DFT results

crystal  space group  case  theory  remark  result
F-43m CdSe(110) on Cmcm BaCu4S3(010)  -  -  r2SCAN+rVV10 with HSE06 band edges  -  valence offset (film less substrate) -1.23 eV; conduction offset (film less substrate) -0.71 eV
Os3Rb2O5Cl7  C2/c  neutral Cl-site vacancy, 8f site at (0.15, 0.44, 0.32), Cl-rich conditions  r²SCAN  -  formation energy 1.70 eV
AlCuCl4  P-42c  positive charge carriers (holes)  HSE06 with spin–orbit coupling  The holes are so heavy that they may hop rather than move in bands, which the calculation assumes  Seebeck coefficient at 300 K (doping 1e+18 per cm³) 662 μV/K; Seebeck coefficient at 300 K (doping 1e+19 per cm³) 464 μV/K; Seebeck coefficient at 300 K (doping 1e+20 per cm³) 271 μV/K; Seebeck coefficient at 300 K (doping 1e+21 per cm³) 110 μV/K
LiBa4CuO4(CO3)2  I-42m  -  r²SCAN  -  highest phonon frequency 1485 cm-1; highest longitudinal phonon frequency at gamma 1485 cm-1; mean phonon frequency 400 cm-1; Debye temperature of the mean phonon frequency 768 K; widest phonon gap 311 cm-1; zero point energy 74.4 meV/atom
delafossite CuLaO2  R-3m  +3% strain applied along the [11-20] axis  MACE-MPA-0 (machine-learned potential)  -  lowest optical phonon at the zone centre (negative if imaginary) 106.5 cm⁻¹
non-crystalline ZnO–SnO2–HfO2 (80 mol% ZnO, 12 mol% SnO2, 8 mol% HfO2)  -  -  r2SCAN+rVV10  a learned potential made the glass  harmonic heat capacity (100 K) 0.204 J/(g K); harmonic heat capacity (150 K) 0.290 J/(g K); harmonic heat capacity (200 K) 0.355 J/(g K); harmonic heat capacity (250 K) 0.402 J/(g K); harmonic heat capacity (300 K) 0.436 J/(g K); harmonic heat capacity (400 K) 0.477 J/(g K)
Ag3RuNb2  P63/mmc  -  HSE  -  density of states within about 0.4 eV of the Fermi level 0.735 states/eV per atom; shear modulus (Hill average) 27.24 GPa; Young's modulus (Hill average) 77.35 GPa; elastic constant C11 233.2 GPa; elastic constant C12 213.9 GPa; elastic constant C13 91.22 GPa
Ca2Zr3O8  C2/m  Ca on Zr's site, site 2a at 0 0 0  HSE  -  transition level above valence band (0/-2) 1.35 eV; transition level below conduction band (0/-2) 4.05 eV
ZnCu2SiSe3S  Cm  -  HSE  -  calculated least direct gap 1.78 eV
NiO2  R-3m  -  r2SCAN+U+rVV10  -  distance to the next valence band 0.53 eV
RbWO(P2O7)  P21/c  at 300 K  r2SCAN+U  -  lattice thermal conductivity within one 100 nm grain (b) 0.78 W/(m K)
BeLa3SbS7  P63  -  r²SCAN  -  calculated least direct gap with spin-orbit coupling 1.76 eV